formula	symmetry	method	result
V2NiO6	C2/c, #15	r2SCAN+U	conventional cell volume (Z = 4) 472.0 Å³
ZnPbSSe	P6_3mc, #186	hybrid DFT (HSE06)	unit cell volume 229.3 Å³; number of formula units Z 2
Na2SrSbH	P4/mmm	rev-vdW-DF2	unit-cell volume (Z = 1) 118.4 Å³
ZnPdRhCa2	Cm, #8	hybrid DFT (HSE06)	volume of the conventional unit cell (Z = 2) 209.8 Å³
Al2Li3Pd3	Pmm2, #25	DFT (PBE)	volume of the conventional unit cell 114.9 Å³; number of formula units Z 1
CsH	Pm-3m, #221	DFT (r2SCAN)	unit-cell volume 55.65 Å³; number of formula units Z 1
SbOBr	P4/nmm, #129	rev-vdW-DF2	cell volume V 120.2 Å³; number of formula units Z 2
IrCo3TaW	R3m, #160	DFT (r2SCAN)	cell volume V (hexagonal axes, 18 atoms) 234.3 Å³; volume per atom 13.02 Å³